[r²SCAN] La3Rh2P in Cmmm: magnetic moment per formula unit = 0.00 μB
[r²SCAN] tetragonal Sc3HfSiO4(AsO4)3 in P-4m2: magnetic moment per formula unit = 0.00 μB
[r²SCAN] Mn3Co in Cmcm: magnetic moment per formula unit = 4.47 μB
[PBEsol] Fe8N in I4/mmm: magnetic moment per formula unit = 18.31 μB
[r²SCAN] cubic CsKMg2F6 in Fm-3m: magnetic moment per formula unit = 0.00 μB
[SOGGA] rhombohedral Mg2Mn2S3Se in R3m (remark: not the ground state): magnetic moment per formula unit = 10.0 μB
[r2SCAN+rVV10] tetragonal KInBi in P4/nmm: magnetic moment per formula unit = 0.00 μB
[r²SCAN] tetragonal ThCo2B2C in I4/mmm: magnetic moment per formula unit = 0.00 μB
[r2SCAN0] rutile-type manganese(II) fluoride: magnetic moment per formula unit = 0.00 μB
[r²SCAN] Rb2CaH4 in I4/mmm: magnetic moment per formula unit = 0.00 μB
[r²SCAN] orthorhombic potassium chlorite (KClO2) in Cmcm: magnetic moment per formula unit = 0.00 μB
[r2SCAN+rVV10] monoclinic TaNbSiTe4 in P2_1: magnetic moment per formula unit = 0.00 μB